Crystal & Method & Remark & Result \\
\hline
4H-SiC grown at T = 2200 °C with anion share 0.3 and doped with Mg to 10^17 cm^-3 & our DFT code (r²SCAN) & - & acceptor ionisation energy 0.268 eV; dopant chemical potential relative to saturation 0.0791 eV \\
cubic GaN, doped with 10^15.5 cm⁻³ Mg, grown at 1200 °C with anion share 1 and 10^−1 bar of hydrogen, annealed at 900 °C & VASP (PBEsol with hybrid band edges) & hydrogen from H2 or its compound with the anion, whichever gives it the lower chemical potential & acceptor ionisation energy 0.127 eV \\